First-principles data

Ga2S2Te [I4_1md, #109], Te vacancy (VTe), at the chemical potential limit most favorable to the defect; r²SCAN+rVV10 with HSE06 band edges (remark: further charges may be stable); E_form (EF at midgap) 2.11 eV
Dy3Si3O10F [P21/c]; DFT (r2SCAN) (remark: 4f levels left out); calculated minimum direct band gap 5.91 eV